Calculated properties

NaLiBaGeS4 (I-4) was studied in r2SCAN, where its occupied S 3p band center relative to the valence band maximum equals -1.52 eV.
Within r2SCAN+rVV10, BaAg2GeTe3S (P1, no. 1) is found to have an occupied S 3p band center relative to the valence band maximum of -3.59 eV.